First-principles data

## CaRuGe (space group P4/nmm)
DFT (r2SCAN) results
shear modulus: 43 GPa
modulus of elasticity: 106 GPa

## Cs₃TaTe₄ (space group #62)
r2SCAN+rVV10 results
shear modulus: 6 GPa
modulus of elasticity: 15 GPa

## SrPdAuGe₂ (space group #119)
DFT (r2SCAN) results
shear modulus: 31.4 GPa
modulus of elasticity: 83.7 GPa
transverse contraction ratio: 0.33
ρ_calc: 8.65 g/cm^3
incompressibility K: 83.6 GPa
Ranganathan–Ostoja-Starzewski anisotropy index: 0.56

## YFe₂RuB₂ (space group #166)
DFT (r2SCAN) results
shear modulus: 101 GPa
modulus of elasticity: 255 GPa